Calculated properties

Rh3Zn (space group I4/mmm)
functional: r2SCAN
nearest neighbours (Rh–Rh): 2.68 Å
nearest neighbours (Rh–Zn): 2.68 Å

Fr2PuCl6 (space group P-3m1)
functional: r2SCAN+U
nearest neighbours (Pu–Cl): 2.61 Å
nearest neighbours (Fr–Cl): 3.78 Å

Ca2Mg3Zn (space group R-3m)
functional: r2SCAN
nearest neighbours (Mg–Zn): 3.01 Å
nearest neighbours (Ca–Mg): 3.50 Å

Ca6N3Br2F (space group P-3m1)
functional: r2SCAN
nearest neighbours (Ca–N): 2.43 Å
nearest neighbours (Ca–F): 2.62 Å
nearest neighbours (Ca–Br): 3.07 Å

CsCrV2O7 (space group P2/c)
functional: r2SCAN+U
nearest neighbours (V–O): 1.61 Å
nearest neighbours (Cr–O): 1.94 Å
nearest neighbours (Cs–O): 3.04 Å

Ba2YNi3O7 (space group Pmmm)
functional: r2SCAN+U
nearest neighbours (Ni–O): 1.84 Å
nearest neighbours (Y–O): 2.39 Å
nearest neighbours (Ba–O): 2.77 Å

Ni4RhAl5 (space group P4/mmm)
functional: r2SCAN
nearest neighbours (Ni–Al): 2.48 Å
nearest neighbours (Rh–Al): 2.56 Å

MnPdGe (space group P-62m)
functional: r2SCAN
nearest neighbours (Pd–Ge): 2.48 Å
nearest neighbours (Mn–Ge): 2.71 Å

MnCuAl (space group P4/nmm)
functional: r2SCAN
nearest neighbours (Cu–Cu): 2.49 Å
nearest neighbours (Cu–Al): 2.54 Å
nearest neighbours (Mn–Mn): 2.59 Å

Ba2CuAg3Sb4 (space group P-4m2)
functional: r2SCAN+rVV10
nearest neighbours (Ag–Sb): 2.73 Å
nearest neighbours (Cu–Sb): 2.77 Å
nearest neighbours (Ba–Cu): 3.62 Å

K4CrNp3S8 (space group R-3m)
functional: r2SCAN+rVV10
nearest neighbours (Cr–S): 2.62 Å
nearest neighbours (Np–S): 2.79 Å
nearest neighbours (K–S): 3.12 Å

SrCoPoO5 (space group C2/c)
functional: r2SCAN+U
nearest neighbours (Co–O): 1.94 Å
nearest neighbours (Po–O): 2.04 Å
nearest neighbours (Sr–O): 2.49 Å

SrScMgPt2 (space group I-4m2)
functional: r2SCAN
nearest neighbours (Pt–Pt): 2.69 Å
nearest neighbours (Mg–Pt): 2.71 Å
nearest neighbours (Sc–Pt): 2.71 Å
nearest neighbours (Sr–Pt): 3.36 Å

Ca3Ga2Ge4 (space group C2/m)
functional: r2SCAN
nearest neighbours (Ga–Ge): 2.50 Å
nearest neighbours (Ge–Ge): 2.57 Å
nearest neighbours (Ca–Ge): 2.95 Å

BaNiZr2N4 (space group Cmcm)
functional: r2SCAN
nearest neighbours (Ni–N): 1.91 Å
nearest neighbours (Zr–N): 2.15 Å
nearest neighbours (Ba–N): 2.72 Å

Rb3PbF7 (space group Cm)
functional: r2SCAN
nearest neighbours (Pb–F): 2.11 Å
nearest neighbours (Rb–F): 2.69 Å

BaYAuSe3 (space group Cmcm)
functional: r2SCAN+rVV10
nearest neighbours (Au–Se): 2.58 Å
nearest neighbours (Y–Se): 2.89 Å
nearest neighbours (Ba–Se): 3.23 Å

Sr2GaSbSe5 (space group Cmc21)
functional: r2SCAN+rVV10
nearest neighbours (Ga–Se): 2.37 Å
nearest neighbours (Sb–Se): 2.64 Å
nearest neighbours (Sr–Se): 3.10 Å

PdF4 (space group Cmce)
functional: r2SCAN+rVV10
nearest neighbours (Pd–F): 1.88 Å

Sr2OClF (space group C2/m)
functional: r2SCAN
nearest neighbours (Sr–O): 2.26 Å
nearest neighbours (Sr–F): 2.42 Å
nearest neighbours (Sr–Cl): 3.05 Å

V3MoCr4 (space group Pmmm)
functional: r2SCAN
nearest neighbours (V–Cr): 2.52 Å
nearest neighbours (Mo–Cr): 2.57 Å

YFe4Ge6 (space group I-42m)
functional: r2SCAN
nearest neighbours (Fe–Ge): 2.29 Å
nearest neighbours (Y–Ge): 3.07 Å

Na2Cu2CrSe4 (space group C2/m)
functional: r2SCAN
nearest neighbours (Cu–Se): 2.41 Å
nearest neighbours (Cr–Se): 2.58 Å
nearest neighbours (Na–Se): 3.04 Å

RbNiPS4 (space group I4/mcm)
functional: r2SCAN+rVV10
nearest neighbours (P–S): 2.05 Å
nearest neighbours (Ni–S): 2.20 Å
nearest neighbours (Rb–S): 3.41 Å